compound & symmetry & system & method & result \\
\hline
YGaSe$_3$ & Pnma & - & DFT (PBEsol) & volume 22 Å³ per atom \\
Pnma TaVO5(101) on P42/mnm GeO2(100) & - & - & r²SCAN+rVV10 with HSE06 band edges & valence offset (film less substrate) -1.03 eV; conduction offset (film less substrate) -1.28 eV \\
SnO$_{1.958}$Te$_{0.042}$ & P4$_2$/mnm & random solid solution & hybrid DFT (HSE06) & computed band gap 1.1 eV \\
ScH$_2$Cl & R-3m & - & r²SCAN+rVV10 & mean electron effective mass 1.20 electron masses \\
ordered Ba$_{0.2}$Sr$_{0.8}$O & C2/m & (010) facet, 3.7 Å film & MACE-MPA-0 (machine-learned potential) & surface energy 0.8 J/m² \\
Zn$_4$Pb$_2$Se$_4$TeS & Cm & - & hybrid DFT (HSE06) & mean electron effective mass 0.47 electron masses \\
HfZr$_2$C$_3$ & P-3m1 & - & DFT (r2SCAN) & resistivity rise at 300 K 0.51 % per K; resistivity at 77 K 0.93 μΩ cm; resistivity of 8nm wire along best of three axes at 300 K 55 μΩ cm; current weighted mean free path at 300 K 22 nm; Drude lifetime at 300 K 27 fs; electronic thermal conductivity by Wiedemann Franz at 300 K 45 W/(m K) \\
TaNiIrZn & F-43m & - & DFT (r2SCAN) & electrons per atom (filled shells, Zn 3d) 9.9; band centre from the Fermi level (filled shells, Zn 3d) -7.53 eV \\
Cu$_2$HgSiSe$_2$S$_2$ & Fmm2 & - & hybrid DFT (HSE06) & computed band gap 1.4 eV \\
Ba$_2$Pb$_4$HfO$_8$ & I4/mmm & at 3 GPa & vdW-DF-cx & computed smallest direct gap 0.997 eV \\
Bi$_3$AlO$_6$ & Cmc2$_1$ & - & DFT (r2SCAN) & switching barrier upper bound 303 meV/atom; polar well depth upper bound -4.0 meV/atom; ideal switching field upper bound 534 MV/cm; non-polar reference's energy above the crystal 193 meV/atom \\
NbRhS4 & Pmn21 & - & r²SCAN+rVV10 & hole mass (along a) 1.1 m_e; hole mass (along b) 3.6 m_e; hole mass (along c) 7.0 m_e \\